First-principles data

According to DFT (r2SCAN), AuRhSc2 [P4/mmm] has a unit cell volume of 72.00 Å³ and a number of formula units Z of 1.
At the DFT (r2SCAN) level, half-Heusler MnNiSb shows a unit cell volume of 204.4 Å³ and a number of atoms in the cell of 12.
According to GFN1-xTB (tight binding), AsIn3P2 [P3m1] has a unit cell volume (Z = 2) of 324.7 Å³ and a volume per atom of 27.06 Å³.
At the DFT (PBEsol) level, As2Ga3Sb [P-3m1] shows a unit cell volume of 121.2 Å³ and a number of formula units Z of 1.